First-principles data

formula  symmetry  case  theory  remark  result
Mo$_{2}$ScAgO$_{8}$  P-3m1, trigonal  electron transport  r2SCAN with spin–orbit coupling  -  maximum power factor per unit relaxation time (PF/τ) at 300 K 21 ×10¹⁰ W/(m K² s); maximum power factor per unit relaxation time (PF/τ) at 600 K 40 ×10¹⁰ W/(m K² s); maximum power factor per unit relaxation time (PF/τ) at 900 K 45 ×10¹⁰ W/(m K² s)
Ba3MoO6  C2/m  holes  r2SCAN with spin–orbit coupling  -  peak thermoelectric power factor per relaxation time at 300 K for a thermopower magnitude of 100 μV/K or more 5.7 ×10¹⁰ W/(m K² s)
Sb3O4Cl  P2/c  electrons  r2SCAN with spin–orbit coupling  -  maximum power factor per unit relaxation time (PF/τ) at 300 K 8.4 ×10¹⁰ W/(m K² s); maximum power factor per unit relaxation time (PF/τ) at 600 K 22 ×10¹⁰ W/(m K² s); maximum power factor per unit relaxation time (PF/τ) at 900 K 32 ×10¹⁰ W/(m K² s)
Sr2GaSbO6  I4/m  holes  r2SCAN with spin–orbit coupling  -  maximum power factor per unit relaxation time (PF/τ) at 300 K 30 ×10¹⁰ W/(m K² s); maximum power factor per unit relaxation time (PF/τ) at 600 K 56 ×10¹⁰ W/(m K² s); maximum power factor per unit relaxation time (PF/τ) at 900 K 67 ×10¹⁰ W/(m K² s)
GaSnO$_{4}$B  Pnma, orthorhombic  electron transport  r2SCAN with spin–orbit coupling  -  maximum power factor per unit relaxation time (PF/τ) at 300 K 33 ×10¹⁰ W/(m K² s); maximum power factor per unit relaxation time (PF/τ) at 600 K 53 ×10¹⁰ W/(m K² s); maximum power factor per unit relaxation time (PF/τ) at 900 K 65 ×10¹⁰ W/(m K² s)
Ba$_{2}$TeSe  Pmmn, orthorhombic  holes in the valence band  r2SCAN with spin–orbit coupling  -  peak thermoelectric power factor per relaxation time at 300 K for a thermopower magnitude of 100 μV/K or more 8.8 ×10¹⁰ W/(m K² s)
GaCa$_{2}$GeN  P2$_{1}$/m, monoclinic  holes in the valence band  r2SCAN with spin–orbit coupling  The undoped crystal's own electrons and holes change the coefficient by 10 μV/K or more up to 10¹⁹ per cm³ at 300 K, up to 10¹⁹ at 600 K and up to 10²⁰ at 900 K, and the second set's often at heavier doping and lower temperature too. Those values hang on the gap, and on giving electrons and holes the same relaxation time. r2SCAN usually makes a gap too narrow. HSE06 gives these bands a gap of 0.42 eV  peak thermoelectric power factor per relaxation time at 600 K for a thermopower magnitude of 100 μV/K or more 20 ×10¹⁰ W/(m K² s)
NaCl-type PrP  -  holes in the valence band  HSE06  -  maximum power factor per unit relaxation time (PF/τ) at 300 K 3.6 ×10¹⁰ W/(m K² s); maximum power factor per unit relaxation time (PF/τ) at 600 K 15 ×10¹⁰ W/(m K² s); maximum power factor per unit relaxation time (PF/τ) at 900 K 33 ×10¹⁰ W/(m K² s)
Ca$_{4}$SbPO  I4mm, tetragonal  holes in the valence band  r2SCAN with spin–orbit coupling  -  maximum power factor per unit relaxation time (PF/τ) at 300 K 5.7 ×10¹⁰ W/(m K² s); maximum power factor per unit relaxation time (PF/τ) at 600 K 19 ×10¹⁰ W/(m K² s); maximum power factor per unit relaxation time (PF/τ) at 900 K 35 ×10¹⁰ W/(m K² s)
MgCaSrSbP  Cmc2$_{1}$, orthorhombic  holes in the valence band  HSE06 with spin–orbit coupling  -  maximum power factor per unit relaxation time (PF/τ) at 300 K 7.1 ×10¹⁰ W/(m K² s); maximum power factor per unit relaxation time (PF/τ) at 600 K 17 ×10¹⁰ W/(m K² s); maximum power factor per unit relaxation time (PF/τ) at 900 K 30 ×10¹⁰ W/(m K² s)
CuPt-ordered GaInP$_{2}$  R3m, rhombohedral  holes in the valence band  r2SCAN with spin–orbit coupling  -  peak thermoelectric power factor per relaxation time at 300 K for a thermopower magnitude of 100 μV/K or more 9.1 ×10¹⁰ W/(m K² s); peak thermoelectric power factor per relaxation time at 600 K for a thermopower magnitude of 100 μV/K or more 32 ×10¹⁰ W/(m K² s)
Ba$_{5}$Zn$_{2}$B$_{4}$O$_{12}$F$_{2}$  C2/c, monoclinic  electron transport  HSE06 with spin–orbit coupling  -  maximum power factor per unit relaxation time (PF/τ) at 300 K 3.1 ×10¹⁰ W/(m K² s); maximum power factor per unit relaxation time (PF/τ) at 600 K 7.5 ×10¹⁰ W/(m K² s); maximum power factor per unit relaxation time (PF/τ) at 900 K 11 ×10¹⁰ W/(m K² s)
tetragonal Rb$_{2}$TeBr$_{6}$  -  holes in the valence band  HSE06 with spin–orbit coupling  -  maximum power factor per unit relaxation time (PF/τ) at 300 K 18 ×10¹⁰ W/(m K² s); maximum power factor per unit relaxation time (PF/τ) at 600 K 26 ×10¹⁰ W/(m K² s); maximum power factor per unit relaxation time (PF/τ) at 900 K 28 ×10¹⁰ W/(m K² s)
CaSb$_{2}$Te$_{4}$  R-3m, rhombohedral  holes in the valence band  HSE06 with spin–orbit coupling  -  maximum power factor per unit relaxation time (PF/τ) at 300 K 3.7 ×10¹⁰ W/(m K² s)
zinc-blende CdSe  F-43m, cubic  holes in the valence band  HSE06 with spin–orbit coupling  -  peak thermoelectric power factor per relaxation time at 600 K for a thermopower magnitude of 100 μV/K or more 22 ×10¹⁰ W/(m K² s)
Al$_{2}$Y$_{4}$O$_{9}$  P2$_{1}$/c, monoclinic  electron transport  r2SCAN with spin–orbit coupling  -  maximum power factor per unit relaxation time (PF/τ) at 300 K 2.9 ×10¹⁰ W/(m K² s); maximum power factor per unit relaxation time (PF/τ) at 600 K 8.0 ×10¹⁰ W/(m K² s); maximum power factor per unit relaxation time (PF/τ) at 900 K 13 ×10¹⁰ W/(m K² s)